With r2SCAN, we obtain for the (010) surface of BaSr2FeO5 [Immm] (11.7 Å film) (remark: doubtful) an electronic density of states near the Fermi level (within about 0.2 eV) of 0.043 states/eV per atom, a spin polarization near the Fermi level of 100 % and a maximum local spin moment of 3.694 μ_B.
Calculations on MoNiRu [P-6m2] with SCAN+rVV10 yield an electronic density of states near the Fermi level (within about 0.2 eV) of 1.381 states/eV per atom and an average Fermi velocity of 2.991 10⁵ m/s.
With rVV10, we obtain for PtTaNbTe6 [Cm] (+3% biaxial strain in the (001) plane) an electronic density of states near the Fermi level (within about 0.2 eV) of 0.301 states/eV per atom, an E(ε) − E(0) of 10.61 meV/atom and a mean in-plane stress (negative in compression) of 1.855 GPa.
Calculations on a freestanding sheet of InSb2Te4 (two layers, turned 180°, Te over Te) with LDA (remark: doubtful) yield an electronic density of states near the Fermi level (within about 0.2 eV) of 0.518 states/eV per atom.
With r2SCAN+SOC, we obtain for molybdenum diarsenide(010) surface [Cmc2_1] (11.7 Å film) an electronic density of states near the Fermi level (within about 0.2 eV) of 0.278 states/eV per atom.
With r2SCAN, we obtain for ordered Zr0.5Ti0.5TaN2 [Pmm2] (-1% biaxial strain in the (001) plane) an electronic density of states near the Fermi level (within about 0.2 eV) of 0.341 states/eV per atom, an E(ε) − E(0) of 4.699 meV/atom and a mean in-plane stress (negative in compression) of -6.902 GPa.
Calculations on VRhSb [F-43m] with PBEsol yield an electronic density of states near the Fermi level (within about 0.2 eV) of 0.906 states/eV per atom, an average Fermi velocity of 1.688 10⁵ m/s, a spin polarization near the Fermi level of 99.60 % and a maximum local spin moment of 1.105 μ_B.
With PBEsol, we obtain for NbCu7 [Fm-3m] (remark: doubtful) an electronic density of states near the Fermi level (within about 0.2 eV) of 0.664 states/eV per atom and a maximum local spin moment of 0.811 μ_B.
Calculations on HfAu4Zn [Cmmm] with PBEsol+SOC yield an electronic density of states near the Fermi level (within about 0.2 eV) of 0.362 states/eV per atom.
With WC, we obtain for Zr4InSnN2 [P-6m2] an electronic density of states near the Fermi level (within about 0.2 eV) of 0.426 states/eV per atom.
With LDA, we obtain for TiAgCu2 [Pmm2] an electronic density of states near the Fermi level (within about 0.2 eV) of 0.462 states/eV per atom.
Calculations on YOsGe3 [I4mm] with LDA yield an electronic density of states near the Fermi level (within about 0.2 eV) of 0.337 states/eV per atom.
With SCAN, we obtain for Bi3Sb2Te [P-3m1] an electronic density of states near the Fermi level (within about 0.2 eV) of 0.562 states/eV per atom.
With WC, we obtain for Ba3GaO [Pm-3m] an electronic density of states near the Fermi level (within about 0.2 eV) of 0.923 states/eV per atom, a VRH shear modulus G of 18.44 GPa, an E_Hill of 47.81 GPa, a stiffness matrix element C11 of 66.20 GPa, a stiffness matrix element C12 of 25.60 GPa and a stiffness matrix element C44 of 17.29 GPa.
Calculations on Y4CuZn [P4/mmm] (on the lattice of Y4AgZn) with PBEsol yield an electronic density of states near the Fermi level (within about 0.2 eV) of 1.353 states/eV per atom.
With LDA, we obtain for AuCu4 [I4/mmm] an electronic density of states near the Fermi level (within about 0.2 eV) of 0.310 states/eV per atom.
Calculations on GeSi6C [R3m] (at 10 GPa) with HSE12s+SOC yield an electronic density of states near the Fermi level (within about 0.2 eV) of 0.017 states/eV per atom.
Calculations on In2BiTe [P4/mmm] with GAM yield an electronic density of states near the Fermi level (within about 0.2 eV) of 0.511 states/eV per atom and an average Fermi velocity of 7.614 10⁵ m/s.
Calculations on ZrCuGa5 [P4/mmm] with mBEEF yield an electronic density of states near the Fermi level (within about 0.2 eV) of 0.357 states/eV per atom.
Calculations on Zr3N2 [R-3m] (+2.4% uniaxial strain along [1-100], other dimensions held) with LDA yield an electronic density of states near the Fermi level (within about 0.2 eV) of 0.536 states/eV per atom.
With r2SCAN, we obtain for Sc2ZrTaN4 [P2/m] (+2.25% uniaxial strain along [001]) an electronic density of states near the Fermi level (within about 0.2 eV) of 0.267 states/eV per atom, an E(ε) − E(0) of 6.699 meV/atom and a uniaxial stress σ (positive in tension) of 8.637 GPa.
With vdW-DF3-opt1, we obtain for TaNbAsN [Pmm2] an electronic density of states near the Fermi level (within about 0.2 eV) of 0.166 states/eV per atom.
With HSE06, we obtain for Cr2Al(10-10) surface [P-3m1] (14.1 Å film) an electronic density of states near the Fermi level (within about 0.2 eV) of 0.509 states/eV per atom.
With HSEsol, we obtain for Sc2ZnAl [Fm-3m] an electronic density of states near the Fermi level (within about 0.2 eV) of 0.409 states/eV per atom and an average Fermi velocity of 5.090 10⁵ m/s.
With r2SCAN, we obtain for ZrNbSiC [P6_3mc] (on the lattice of ZrNbAlC) an electronic density of states near the Fermi level (within about 0.2 eV) of 0.378 states/eV per atom.
With r2SCAN, we obtain for the (110) surface of Ag9Cu [Pmmm] (6.9 Å film) (remark: doubtful) an electronic density of states near the Fermi level (within about 0.2 eV) of 0.237 states/eV per atom.
With HSEsol, we obtain for B2 CoFe (+4.5% biaxial strain in the (110) plane, other dimensions held) an electronic density of states near the Fermi level (within about 0.2 eV) of 0.135 states/eV per atom, a spin polarization near the Fermi level of 79.44 % and a maximum local spin moment of 3.350 μ_B. Experimentally, unstrained CoFe (Pm-3m) has an ordered moment of 2.9 μB (for Fe, ordered alloy, neutron diffraction and magnetometer).
Calculations on VPd2Pt [P4/mmm] (-0.8% biaxial strain in the (100) plane) with LDA yield an electronic density of states near the Fermi level (within about 0.2 eV) of 1.129 states/eV per atom, an average Fermi velocity of 2.217 10⁵ m/s, a spin polarization near the Fermi level of 84.98 % and a maximum local spin moment of 1.190 μ_B.
With HISS, we obtain for CmAs(001) surface [Fm-3m] (5.8 Å film) an electronic density of states near the Fermi level (within about 0.2 eV) of 0.059 states/eV per atom, a spin polarization near the Fermi level of 84.71 % and a maximum local spin moment of 6.834 μ_B.
Calculations on Pt2Cu2Mn [R-3m] (on the lattice of Pt2Cu2Al) with PBEsol yield an electronic density of states near the Fermi level (within about 0.2 eV) of 0.755 states/eV per atom, a spin polarization near the Fermi level of -29.09 %, a VRH shear modulus G of 72.04 GPa, an E_Hill of 190.5 GPa, a stiffness matrix element C11 of 289.8 GPa and a stiffness matrix element C12 of 108.9 GPa.
With SCAN, we obtain for L1₂-ordered Pt3Ag (+2.25% uniaxial strain along [111]) an electronic density of states near the Fermi level (within about 0.2 eV) of 0.867 states/eV per atom and an average Fermi velocity of 4.106 10⁵ m/s.
Calculations on ordered TiTa0.5Nb1.5 [P3m1] with HSE06 yield an electronic density of states near the Fermi level (within about 0.2 eV) of 1.092 states/eV per atom.